Simulation summary

Compound & Symmetry & Functional & Stiffness matrix element C46 [GPa] \\
\hline
monoclinic AuIr3La6 & P21/m & DFT (r2SCAN) & 0.9 \\